DFT results

Within r2SCAN+rVV10 with HSE06 band edges, Sc2S3(001) on tetragonal GeO2(100) is found to have a valence band discontinuity ΔEv (positive if higher in Sc2S3) of 2.89 eV and a conduction band discontinuity ΔEc (positive if higher in Sc2S3) of 1.07 eV.
Within r²SCAN, Ca2MgAu2In3 [Cm] is found to have an imaginary part of the interband dielectric function at 3 eV of 14 and an imaginary part of the interband dielectric function at 5 eV of 3.7.
A Na interstitial (Na_i) in ErNaO2 [C2/c] was studied in DD-RSH-CAM (remark: further charges may be stable; 4f levels left out), where its (+/0) defect level above the top of the valence band equals 7.34 eV and its (+/0) defect level below the bottom of the conduction band equals 0.21 eV.
Cl6CrGeTl [P312] was studied in r2SCAN with spin–orbit coupling, where its magnetocrystalline anisotropy coefficient equals 0.0047 MJ/m³ and its magnetic anisotropy energy (MAE) equals 0.0074 meV per magnetic atom.
Within r²SCAN, the (021) surface of SrRu3O9 [P21/m] (ending in half a plane of O over O, O, Ru2O, 3 O, O, SrO, 2 Ru, SrO, O, 3 O, Ru2O, O, O, 2 O and O) is found to have a half the trace of the surface stress tensor (tensile positive) of -0.2 N/m.
AlCrSe3 [Pnma] (at 600 K) was studied in r²SCAN, where its median free path of the heat carriers equals 48 nm, its median group speed of heat-conducting phonon modes equals 2.1 km s⁻¹ and its κ-weighted median phonon relaxation time equals 22 ps.
C4O3Ti8 [C2/m] was studied in r²SCAN, where its ρλ figure of merit along the worst transport axis equals 23.6 ×10⁻¹⁶ Ω m².
Within r²SCAN, La2IrPt [P21/m] is found to have a formation energy per atom of -1.03 eV/atom.
K2FeF5·H2O [C2/c] was studied in r2SCAN+U and HSE06 (remark: has imaginary modes), where its high-frequency dielectric constant equals 2.05, its refractive index equals 1.43, its birefringence equals 0.030, its sub-bandgap reflectance equals 0.032, its electronic polarizability equals 9.25 Å³ per formula unit and its highest infrared-active longitudinal optical mode frequency equals 3338 cm^-1.
Ba2GdPaO6 [C2/m] was studied in r²SCAN, where its formation energy per atom equals -3.60 eV/atom.
CaCN2(01-12) on Cu2SnS3(010) was studied in r2SCAN+rVV10 with HSE06 band edges, where its valence band discontinuity ΔEv (positive if higher in CaCN2) equals -2.06 eV and its conduction band discontinuity ΔEc (positive if higher in CaCN2) equals 2.20 eV.
Ni5PdPt6 [Cmmm] was studied in r²SCAN, where its Ni–Pt nearest-neighbor distance equals 2.59 Å and its Pd–Pt nearest-neighbor distance equals 2.71 Å.